| crystal | symmetry | system | functional | remark | result |
|---|---|---|---|---|---|
| Al₂Ga₄N₄SbP | Cm | +3% (100) biaxial strain, out-of-plane dimension fixed | r2SCAN | - | average distance from each atom to its closest neighbor 2.061 Å; shortest N nearest-neighbour distance 1.948 Å; distance from nitrogen to the furthest atom in its first coordination sphere 2.130 Å |
| Bi₂CoZr₃Hf₃ | P6̄2m | +1% (0001) biaxial strain, out-of-plane dimension fixed | r2SCAN | - | average distance from each atom to its closest neighbor 2.840 Å; shortest Bi nearest-neighbour distance 3.047 Å; distance from bismuth to the furthest atom in its first coordination sphere 3.127 Å |
| Cd₃HgSe₂Te₂ | Amm2 | using the PbCd₃Se₂Te₂ cell parameters | r2SCAN | - | average distance from each atom to its closest neighbor 2.732 Å; average Hg-site bond length (4 nearest neighbors) 2.818 Å |
| Zr6BSi2 | P-62m | on the lattice of Ti6BSi2 | r2SCAN | - | average distance from each atom to its closest neighbor 2.500 Å; d_avg (Zr site to first-shell neighbours) 2.723 Å |
| TiZr₂Zn₃N₆ | C2/m | - | r2SCAN | doubtful: two programs disagree under PBEsol | average distance from each atom to its closest neighbor 2.028 Å |
| ZnMn | P4/mmm | using the MnAl cell parameters | r2SCAN | - | average distance from each atom to its closest neighbor 2.646 Å; average Zn-site bond length (12 nearest neighbors) 2.670 Å |
| Zn₃Hg₂S₄Se | I4̄m2 | (100)-oriented surface, t_film = 3.9 Å | HSE06 | - | average distance from each atom to its closest neighbor 2.323 Å; slab thickness between the outermost nuclei 2.604 Å; minimum interatomic distance 2.255 Å |
| Al₃NP₂ | P4̄m2 | uniaxial ε_[001] = +3%, ε⊥ = 0 | r2SCAN | - | average distance from each atom to its closest neighbor 2.185 Å; shortest N nearest-neighbour distance 2.037 Å; distance from nitrogen to the furthest atom in its first coordination sphere 2.041 Å |